crystal; symmetry; case; method; result
Sc3BSe6; Cmc2_1; -; r2SCAN; "⟨q_Bader⟩(Sc) 1.79 e; ⟨q_Bader⟩(B) 0.83 e; ⟨q_Bader⟩(Se) -1.03 e"
La3DyO6; R-3; -; r²SCAN shifted to the HSE06 gap; "long-wavelength index of refraction 1.93; high-frequency dielectric constant 3.74; index of refraction at 589 nm 1.97; long-wavelength birefringence 0.009; Δn at 589 nm 0.010; Abbe number (ν_d) 39"
Co2GeS4; Fd-3m; -; r2SCAN; "root-mean-square displacement of Co along one axis at 298 K 0.080 Å; root-mean-square displacement of Ge along one axis at 298 K 0.086 Å; root-mean-square displacement of S along one axis at 298 K 0.089 Å"
Sr3Ge2O7; I4/mmm; -; r2SCAN; theoretical band gap E_g 2.3 eV
VW2Mo2; I4/mmm; -; r2SCAN; magnetic moment 0.0 μ_B/atom
HfZrS2Se2; C2/m; two-dimensional structure, thickness of 2 layers; r²SCAN+D3(BJ); energy of cleavage 0.4 J m⁻²
PdVS2; R-3m; -; r2SCAN; magnetic moment 0.0 μ_B/atom
TiAlPt10P2; I4/mmm; -; PET-MAD-S 1.6 (machine-learned potential); cell volume per atom 15 Å3/atom
Y2ScPt7P3; I-4m2; -; r2SCAN; "C_abs/V of a small sphere in water (400–700 nm) 14 μm²/μm³; C_abs/V of a small sphere in water (700–1350 nm) 4.7 μm²/μm³"
Tl2HgGeSe4; I-42m; -; r²SCAN+rVV10; "centre of gravity of the occupied Ge 4s states with respect to the top of the valence band -9.73 eV; 4p orbital population per Ge atom (occupied states) 2.2; 4p orbital population per Se atom (occupied states) 4.5; centre of gravity of the occupied Se 4p states with respect to the top of the valence band -2.49 eV"
ScPtGe; Pnma; -; r2SCAN; "C_abs/V of a small sphere in water (400–700 nm) 14 μm²/μm³; C_abs/V of a small sphere in water (700–1350 nm) 7.2 μm²/μm³"
Al4CO4; Cmc21; +2.25% uniaxial strain along [001], other dimensions held; DD-RSH-CAM; theoretical band gap E_g 6.5 eV